Calculated properties

phonons alone in r²SCAN, at 300 K predicts that the lutetium tin nitride Lu$_{2}$SnN (P6$_{3}$/mmc) has a mean free path of electrons at 300 K in r2SCAN of 10.3 nm. r2SCAN meta-GGA predicts that yttrium tantalate (YTaO$_{4}$) (I4$_{1}$/amd) has an electronic permittivity by r2SCAN of 3.64. MN15-L predicts that the scandium bismuth nitride Sc$_{3}$BiN (Pm$\bar{3}$m) has a density of states within about 0.2 eV of the Fermi level of 0.785 states/eV per atom. r2SCAN meta-GGA gives the (001) surface plane of silver palladium rhodium oxide AgPdRhO$_{4}$ (Imma) (terminated by half a plane of Ag, with 2 O beneath) a mean surface energy of 1.27 J/m² and a mean tensile surface stress averaged over directions of -0.1 N/m. r²SCAN+rVV10 with HSE06 band edges predicts that CaF$_{2}$ (111) grown on Ga$_{2}$Te$_{5}$ (100) has a valence offset (film less substrate) of -3.54 eV and a conduction offset (film less substrate) of 4.46 eV. r2SCAN meta-GGA gives the strontium nickel boride Sr$_{2}$Ni$_{6}$B (Fm$\bar{3}$m) a states at the Fermi level per eV per atom of its element (Sr 4d) of 0.11, a states at the Fermi level per eV per atom of its element (Ni 3d) of 0.44 and a states at the Fermi level per eV per atom of its element (B 2p) of 0.12. HSE06 hybrid DFT gives rock-salt yttrium nitride (+0.8% biaxial strain in the (110) plane) (remark: without LO-TO splitting) a highest zone-center phonon frequency of 213 cm⁻¹. r²SCAN+rVV10 shifted to the HSE06 gap gives GeAtBr (P3m1) a calculated onset above band gap of 0.26 eV, an onset of direct absorption at 10 per μm of 2.93 eV, a direct absorption at 589 nm of 0.00 per μm and an efficiency of an ideal solar cell 0.5 μm thick by direct absorption of 10.6 %. r2SCAN meta-GGA predicts that VWCr$_{2}$ intermetallic (P4/mmm) has a field gradient Vzz (V) of 0.27 ×10²¹ V/m², a field gradient's asymmetry (V) of 0.00, a quadrupole coupling size (V) of 0.338 MHz, a highest NQR line (V) of 0.072 MHz, a field gradient Vzz (W) of -2.48 ×10²¹ V/m² and a field gradient's asymmetry (W) of 0.00. r²SCAN+U gives YbV(AsO$_{4}$)$_{2}$ (C2/m) a net magnetic moment of 0.08 μB per atom. r²SCAN+rVV10 gives WMoS4 (P-3m1) (at 300 K) a lattice thermal conductivity (a) of 150 W/(m K), a lattice thermal conductivity (b) of 150 W/(m K) and a lattice thermal conductivity (c) of 1.3 W/(m K). r²SCAN+U predicts that RbSrMnO4 (P212121) has an energy above hull of 0.0 meV/atom and a density of 4.41 g/cm³.